DFT results

1. Ag₇YF₁₂ (space group P1̄): HSE06 calculated smallest direct band-gap energy E_g,dir 1.85 eV
2. shandite-type Pb₂Ni₃Se₂ (space group R3̄m): r²SCAN formation energy from the elements -0.3 eV atom⁻¹
3. C₁₄H₁₃BrClN₃O₃ (space group P1̄): r2SCAN+rVV10 shifted to the HSE06 gap n(0) 1.86, high-frequency dielectric constant 3.45, real refractive index (589 nm) 1.95, static electronic birefringence 0.559, Δn at 589 nm 0.698, Abbe number 11
4. PtCuTe₄ (space group P2/m): r2SCAN+rVV10 net magnetization 0.0 μB/atom
5. LaPd2Au3 (space group P6/mmm): r²SCAN closest Au–Au contact distance 2.74 Å, nearest-neighbour Pd–Au distance 2.78 Å, nearest-neighbour La–Pd distance 3.17 Å
6. Ca3Y2ScTe6 (space group C2/m): r2SCAN+rVV10 reflectance at 450 nm 22 %, reflectance at 550 nm 14 %, reflectance at 633 nm 11 %, reflectance at 650 nm 11 %
7. PbNb₂O₆ (lead metaniobate) (space group C2/c), (100)-oriented surface: r²SCAN surface IP 5.6 eV
8. ZnK₄As₂ (space group R3̄m), absolute temperature 300 K: r2SCAN+rVV10 frequency below which phonons contribute 50% of κ_L in 100 nm grains 39 1/cm, frequency below which phonons contribute 90% of κ_L in 100 nm grains 86 1/cm
9. PuNiZnO₆ (space group C2/c): r2SCAN+U absolute value of the spin moment μ_S at the Ni site (SOC included) 0.99 μ_B, absolute value of the spin moment μ_S at the Pu site (SOC included) 1.07 μ_B
10. U₂CeK₃Se₆ (space group C2/m): r2SCAN+rVV10 atomic volume 31 Å3/atom
11. I4̄2d SiO₂ (100)/Pnnm InS (010): r2SCAN+rVV10 shortest interfacial contact distance 2.04 Å
12. a-Ga₄₀O₆₀, point defect Nᵢ, site-averaged: r²SCAN (remark: the same calculation in HSE06 failed its lab check; a learned potential made the glass) E(1−/3−) - E_VBM 1.97 eV, E(0/3−) - E_VBM 1.96 eV, E(1+/3−) - E_VBM 1.81 eV
13. BiSbTe₃ (space group P2/m), point defect Sn_Bi, growth conditions most conducive to defect formation: r2SCAN+rVV10 with HSE06 band edges formation energy in the 0 charge state with the Fermi level at the valence band maximum 0.27 eV, formation energy in the -1 charge state with the Fermi level at the valence band maximum 0.28 eV
14. 3R-molybdenum diselenide (space group R3m), +1% uniaxial deformation along [11̄00]: HSE06+D3 calculated minimum direct energy gap 1.959 eV, strain energy E_s 1.046 meV atom⁻¹, σ_uniaxial (tensile > 0) 1.767 GPa [measured: unstrained MoSe2 (P63/mmc): smallest direct gap = 1.55 eV (single crystal, 300 K, A exciton transition energy, exciton binding not added, piezoreflectance)]
15. AuAgCa₂Sb₂ (space group Pm): r2SCAN+rVV10 density of states at the Fermi level with spin-orbit coupling 0.018 per eV per atom
16. AlCr₄Hf (space group F4̄3m): HSE06 calculated E_g 0.0 eV